First-principles data

Task: estimate the DFT-r2SCAN result for neutral Va_Ga in GaAlP2 (P-4m2, no. 115) (under gallium-rich conditions).
Answer: unrelaxed E_form 4.93 eV and change in total magnetic moment 3 Bohr magnetons

Q: What does DFT-r2SCAN give for neutral Va_Sr in SrMg2Au (Cmcm, no. 63) (under strontium-rich conditions)?
A: The unrelaxed E_form is 2.35 eV.

Task: estimate the r2SCAN+rVV10 result for neutral Va_Se in CuHg2AlSe4 (I-4, no. 82) (under selenium-rich conditions) (remark: ends as Hg on Se's site beside a vacancy of Hg).
Answer: unrelaxed E_form 3.35 eV and change in total magnetic moment 0.0 Bohr magnetons

Q: What does r2SCAN+rVV10 give for neutral Va_S in Ba2ZrS4 (I4/mmm, no. 139) (in the sulfur-rich limit, 4e position at fractional coordinates 0, 0, 0.16)?
A: The unrelaxed E_form is 3.42 eV and the change in total magnetic moment is 0.0 Bohr magnetons.

Q: What does DFT-r2SCAN give for a neutral Ga vacancy in YRuGa3 (Pm-3m) (site 1b at 0.5 0.5 0.5, Ga-rich)?
A: The unrelaxed E_form is 1.48 eV and the change in total magnetic moment is 0.0 Bohr magnetons.

Task: estimate the r2SCAN+rVV10 result for neutral Va_O in anti-Ruddlesden–Popper Ba4As2O (under oxygen-rich conditions).
Answer: unrelaxed E_form 6.28 eV

Task: estimate the DFT-r2SCAN result for neutral Va_Nb in HfNb2C2 (Immm, no. 71) (under niobium-rich conditions).
Answer: unrelaxed E_form 5.48 eV and change in total magnetic moment 0.0 Bohr magnetons

Q: What does DFT-r2SCAN give for neutral Va_O in GdY7O12 (I212121, no. 24) (under oxygen-rich conditions, 8d position at fractional coordinates 0.13, 0.1, 0.14)?
A: The unrelaxed E_form is 7.08 eV and the change in total magnetic moment is 0.0 Bohr magnetons.

Q: What does DFT-r2SCAN give for neutral Va_Li in Li2Pd (P6/mmm, no. 191) (under lithium-rich conditions) (remark: Another defect let the crystal relax to a form that is 4 meV per atom lower, so the crystal may be unstable, though in a metal so small a gain may come from the sampling of k-points)?
A: The unrelaxed E_form is 1.02 eV and the change in total magnetic moment is 0.0 Bohr magnetons.

Task: estimate the DFT-r2SCAN result for neutral Va_Sc in ScPdPtGa (F-43m, no. 216) (under scandium-rich conditions).
Answer: unrelaxed E_form 3.55 eV and change in total magnetic moment 0.0 Bohr magnetons

Q: What does DFT-r2SCAN give for neutral Va_Mg in MgSeO4 (Cmcm, no. 63) (under magnesium-rich conditions)?
A: The unrelaxed E_form is 11.13 eV and the change in total magnetic moment is 2 Bohr magnetons.

Q: What does r2SCAN+rVV10 give for a neutral Ag vacancy in Ag3PSe4 (I-42m) (site 4d at 0 0.5 0.25, Ag-rich) (remark: Another defect let the crystal relax to a form that is 10 meV per atom lower, so the crystal is unstable at 0 K)?
A: The unrelaxed E_form is 0.83 eV.